YBS3 [R32] / r2SCAN+rVV10 / conventional cell volume (hexagonal axes) 333.0 Å³ / number of atoms in the cell 15
SrCaAg2Au2Si4 [C222] / LDA / conventional cell volume 370.5 Å³ / number of formula units Z 2
NbAu2 [P6/mmm] / r2SCAN+rVV10 / conventional cell volume 51.56 Å³ / number of atoms in the cell 3
AlBN2 [P3m1] / PET-OMAD-S (machine-learned potential) / conventional cell volume 32.87 Å³ / number of atoms in the cell 4
BaAl2O4 [P6_3/mcm] / r2SCAN / conventional cell volume (Z = 4) 405.4 Å³
Rb2MgNiH6 [P-3m1] / r2SCAN / conventional cell volume (Z = 1) 151.5 Å³
MgBiO3 [R-3] / r2SCAN / conventional cell volume (hexagonal axes) 404.0 Å³ / number of formula units Z 6
HfNi2Si2 [I4/mmm] / PBEsol / conventional cell volume (Z = 2) 132.3 Å³ / volume per atom 13.23 Å³
SrNbO3 [Imma] / PBEsol / conventional cell volume 258.6 Å³ / number of formula units Z 4
Hf6N5 [C2/m] / r2SCAN / conventional cell volume (Z = 2) 277.4 Å³ / volume per atom 12.61 Å³
InAuO [P-42m] / r2SCAN / conventional cell volume 239.9 Å³ / number of formula units Z 4
TaWS3Se [P3m1] / r2SCAN+D3(BJ) / conventional cell volume (6 atoms) 116.0 Å³
TiCrC2 [R3m] / PBEsol / conventional cell volume (hexagonal axes, Z = 3) 108.4 Å³
CdHfO3 [R-3] / SevenNet-0 (machine-learned potential) / conventional cell volume (hexagonal axes) 406.9 Å³ / number of formula units Z 6
Ta3Cr5 [Cmmm] / PET-OMat-S (machine-learned potential) / conventional cell volume (Z = 2) 225.5 Å³ / volume per atom 14.10 Å³
Mg [Fm-3m] / PET-OMAD-S (machine-learned potential) / conventional cell volume 90.12 Å³ / number of atoms in the cell 4